Simulation summary

formula; symmetry; functional; result
triclinic CoMn2O4; P1; HSE; calculated minimum direct band gap 2.09 eV
CaIn2As2; P63/mmc; r2SCAN+rVV10; "band gap pressure coefficient 102 meV/GPa; calculated V(dE_g/dV) -5.66 eV; calculated volume deformation potential of the minimum direct band gap -5.66 eV; modulus of hydrostatic compression 55.3 GPa"